First-principles data

| compound | symmetry | case | functional | result | experiment |
|---|---|---|---|---|---|
| BaCuGa₃ | Cmcm | - | r²SCAN | Ba 5d PDOS at E_F (states/eV/Ba atom) 0.44; Cu 3d PDOS at E_F (states/eV/Cu atom) 0.11; Ga 4s PDOS at E_F (states/eV/Ga atom) 0.056; Ga 4p PDOS at E_F (states/eV/Ga atom) 0.35 | - |
| Au2MgZn | P4/mmm | - | r²SCAN | average volume per atom 17 Å³ per atom | - |
| germanium(110)/silicon(110) interface, lattice match 3 | - | - | r2SCAN+rVV10 | work of separation 3.22 J m-2; shortest distance across the interface 2.39 Å; dipole-induced potential shift at the interface 0.0893 eV | - |
| MgC₂ (magnesium acetylide) | P4₂/mnm | (110) facet, 5.5 Å thick layer | GGA-PBEsol | calculated minimum direct band gap 2.935 eV | - |
| NaHg₂O₂Cl | P6₂22 | - | r²SCAN | energy above the convex hull 0.0 meV atom⁻¹; energy of cohesion 2.47 eV per atom; D_calc 6.87 g/cm3; formation enthalpy with spin-orbit coupling -0.975 eV per atom | - |
| tetragonal TlInTe2 | I4/mcm | - | rSCAN | calculated energy gap 0.9 eV | band gap 0.86 eV (indirect) |
| Sc₄Pt₅Al | P4/mmm | - | r²SCAN | resistivity–mean free path product along the worst axis 23.6 ×10⁻¹⁶ Ω m² | - |
| WSI | F4̄3m | - | r²SCAN | average volume per atom 24 Å³ per atom | - |